When Ba3Pb2Si2 [Immm] is calculated with PBEsol, the unit-cell volume is 467.0 Å³ and the number of atoms in the cell is 14.

When uranium hafnium nitride (UHf3N4) [R-3m] is calculated with r²SCAN, the unit-cell volume (hexagonal axes, 24 atoms) is 295.7 Å³.

We ran r²SCAN on cobalt germanide (Co2Ge3) [C2/c] and found that its unit-cell volume is 293.0 Å³ and its number of atoms in the cell is 20.

We ran PBEsol on YRu2GeSi [I4mm] and found that its unit-cell volume (10 atoms) is 167.6 Å³.

When orthorhombic dicalcium silicide is calculated with r²SCAN, the unit-cell volume is 330.4 Å³, the number of formula units Z is 4 and the volume per atom is 27.53 Å³.

We ran r²SCAN on cesium silver fluoride (CsAg2F5) [P-1] and found that its unit-cell volume is 289.3 Å³, its number of formula units Z is 2 and its volume per atom is 18.08 Å³.

When ScFe2CoC [P4/mmm] is calculated with PBEsol, the unit-cell volume (5 atoms) is 53.36 Å³.

When ordered Na0.5Li0.5N3 [P2/m] is calculated with PET-MAD-S 1.6 (machine-learned potential), the unit-cell volume is 99.20 Å³ and the number of atoms in the cell is 8.

We ran r2SCAN+rVV10 on Ba3Te2S [P-3m1] and found that its unit-cell volume is 236.0 Å³, its number of atoms in the cell is 6 and its volume per atom is 39.34 Å³.

When ordered Sn0.375Si0.625 [R3m] is calculated with LDA, the unit-cell volume (hexagonal axes, 24 atoms) is 591.5 Å³ and the volume per atom is 24.65 Å³.

When sodium lithium carbide (Na5LiC6) [Imm2] is calculated with r²SCAN, the unit-cell volume is 400.5 Å³ and the number of formula units Z is 2.

When HfZrCS [P-6m2] is calculated with MS-B86bl, the unit-cell volume is 121.1 Å³ and the number of atoms in the cell is 8.

We ran r2SCAN+rVV10 on thallium indium disulfide [P6_3/mmc] and found that its unit-cell volume is 380.0 Å³ and its number of atoms in the cell is 16.

We ran r²SCAN on MnCo2Pt8 intermetallic [C2/m] and found that its unit-cell volume (22 atoms) is 321.4 Å³.

When tin zinc sulfide (Sn2Zn5S7) [R3m] is calculated with r2SCAN+rVV10, the unit-cell volume (hexagonal axes) is 927.4 Å³ and the number of atoms in the cell is 42.

When ScPdAu6 intermetallic [C2/m] is calculated with r²SCAN, the unit-cell volume is 277.8 Å³ and the number of atoms in the cell is 16.

When Zr2HfCu3 intermetallic [P4/mmm] is calculated with r²SCAN, the unit-cell volume is 102.4 Å³ and the number of atoms in the cell is 6.

We ran r²SCAN on A15 Nb3Pt [Pm-3n] and found that its unit-cell volume (8 atoms) is 138.2 Å³.

When hafnium platinum carbide (Hf3PtC2) [P6_3/mmc] is calculated with r²SCAN, the unit-cell volume is 175.8 Å³ and the number of formula units Z is 2.

When Y2ZrP3 [I4/mmm] is calculated with r²SCAN, the unit-cell volume is 254.5 Å³ and the number of formula units Z is 2.

When copper bismuth chloride (CuBiCl4) [C2/m] is calculated with PBE+D3(BJ), the unit-cell volume (Z = 2) is 303.1 Å³.

When lanthanum nickel rhodium germanide (LaNiRhGe2) [P4/nmm] is calculated with PBE, the unit-cell volume (Z = 2) is 179.5 Å³.

We ran PET-OMAD-S (machine-learned potential) on In4Bi intermetallic [P-3m1] and found that its unit-cell volume is 134.4 Å³, its number of atoms in the cell is 5 and its volume per atom is 26.88 Å³.

When In5P4Sb [Cm] is calculated with PET-OMAD-S+D3(BJ) (machine-learned potential), the unit-cell volume is 523.4 Å³ and the number of formula units Z is 2.